We ran r2SCAN+rVV10 with HSE06 band edges on spinel MgEr2Se4 and found that its p-type limit of E_F − E_V is 0.04 eV and its n-type Fermi-level limit below the conduction band edge is -0.51 eV.

We ran r²SCAN on CrCo2Ni9 (P4/mmm) and found that its ρ × λ (worst axis) is 12.6 ×10⁻¹⁶ Ω m² and its current spin polarisation P is 14 %.

When monoclinic In2Ba3P4 (C2/c) is calculated with AMSET without the carriers' screening of phonons (r2SCAN's bands fitted to HSE06's, with spin-orbit coupling), the electron mobility at 600 K (AMSET) is 8 cm2/V·s, the (S²σ)_max (n-type, T = 600 K, AMSET) is 8.3 μW/(cm K²), the S (AMSET, n_e = 10¹⁹ cm⁻³, T = 600 K) is -444 μV K⁻¹, the ZT at optimal n-type doping (T = 600 K, assumed κ_L) is 0.40, the μ_e (AMSET, 600 K, second-best axis) is 6 cm2/V·s and the polar optical phonon scattering rate of electrons in the pure crystal at 600 K is 259.3 per ps.

We ran r2SCAN+rVV10 on P-421c Pd4Se(110) on Fm-3m Au(111), fit 2 and found that its work of separation per unit area is 2.67 J/m2, its smallest cross-interface atomic separation is 2.62 Å and its work function of Pd4Se minus that of Au is -0.545 eV.

We ran HSE06+D3(BJ) on monoclinic ScLu3C2Cl4 (Pm) and found that its formation energy is -1.8 eV/atom.

We ran HSE06 on Bi6HfO8(PO4)2 (C2) and found that its computed lowest direct bandgap is 4.11 eV, its computed band gap with SOC is 3.78 eV and its computed min. direct gap (incl. SOC) is 3.81 eV.

When Mg2Te3O8 (C2/c) is calculated with r²SCAN, the electron effective mass is 2.20 m_0.

We ran r2SCAN+rVV10 on monoclinic C4H4Cl4O3 (P2_1/c) and found that its nearest-neighbour bond length d(C–H) is 1.09 Å, its nearest-neighbour bond length d(C–O) is 1.38 Å and its nearest-neighbour bond length d(C–Cl) is 1.78 Å.

When cubic Ir3Co (Pm-3m) is calculated with r²SCAN, the Co-projected spin moment magnitude from a calculation with spin-orbit coupling is 2.00 Bohr magnetons.

When cubic Os4UP12 (Im-3) is calculated with r²SCAN, the formation energy is -0.7 eV/atom.

We ran r2SCAN+rVV10 on monoclinic Cs6Br5Cl (C2/m) and found that its energy above the hull (EAH) is 43 meV per atom, its cohesive energy of the solid is 3.18 eV/atom and its calculated density is 3.70 g/cm^3.

When monoclinic C8H12CuN4O6V2 (P2_1/c) is calculated with r2SCAN+rVV10, the V/N is 10 Å³ per atom.

When orthorhombic ordered Ta0.25Nb0.75As0.25Sb0.75 (Pmm2) is calculated with r²SCAN, the lowest optical-branch frequency at the BZ center (negative for an imaginary mode) is 54.89 cm-1.

When monoclinic Ti2ULi2Se6 (C2/m) is calculated with r²SCAN, the EFG V_zz (Li) is 0.02 ×10²¹ V/m², the EFG V_zz (Ti) is 0.89 ×10²¹ V/m², the EFG asymmetry parameter η at the Ti site is 0.43, the magnitude of the Ti quadrupole coupling constant is 5.32 MHz and the highest Ti NQR frequency is 1.12 MHz.

We ran PET-OMat-S (machine-learned potential) on rhombohedral SrCaPBr (R3m) and found that its V/N is 30 Å³ per atom.

We ran r²SCAN on monoclinic Sn3AgLa3 (C2/m) and found that its stiffness coefficient c46 is 1.4 GPa.

When Ag(001) on VSi-ended V3Si(001) (A15 structure) is calculated with r2SCAN+rVV10, the interface separation energy is 2.59 J/m2, the interfacial work of adhesion (bounded above by 2γ of the metal) is 2.59 J/m2, the equilibrium wetting angle θ_eq is 1 deg and the separation between the metal and substrate slabs is 2.20 Å.

We ran r2SCAN+rVV10 on non-crystalline (Hf0.56Zr0.44)O2 (remark: a learned potential made the glass) and found that its isochoric specific heat capacity from harmonic phonons at 500 K is 0.389 J/(g K) and its isochoric specific heat capacity from harmonic phonons at 600 K is 0.402 J/(g K).

We ran HSE06 with r2SCAN's spin-orbit shift on InOCl on PtSe2 and found that its computed E_g(PtSe2) is 1.74 eV and its computed E_g(InOCl) is 4.25 eV.

When monoclinic AlLaSe2 (Pm) is calculated with r²SCAN, the high-frequency edge of the phonon DOS is 346 cm-1, the highest zone-centre LO frequency is 342 cm-1, the phonon band center is 155 cm-1, the Debye temperature Θ_D based on the mean phonon frequency ⟨ω⟩ is 297 K, the largest phonon band gap is 30 cm-1 and the zero-point energy (ZPE) is 28.8 meV per atom.

We ran HSE06 on H replacing O (H_O) in non-crystalline Al2MgO4 (site-averaged) (remark: this method missed its lab check; a learned potential made the glass) and found that its vertical defect level above E_v, charge state 0 to +1 is 2.33 eV, its vertical charge transition level below the CBM, charge 0 to +1 is 2.85 eV, its vertical defect level above E_v, charge state -1 to 0 is 2.47 eV and its vertical charge transition level below the CBM, charge -1 to 0 is 2.67 eV.

Measurements on unstrained C (diamond, Fd-3m) find a band gap of 5.5 eV (bulk). We ran r²SCAN on C (C2/m) (+1% uniaxial strain along [100]) and found that its computed energy gap is 3.9 eV.

When rhombohedral YTl2Sb4O12Cl (R-3) is calculated with HSE06, the computed energy gap is 2.2 eV.

We ran r²SCAN on La6Ru2In (C2/m) and found that its nearest-neighbour bond length d(La–Ru) is 2.43 Å and its nearest-neighbour bond length d(La–In) is 3.32 Å.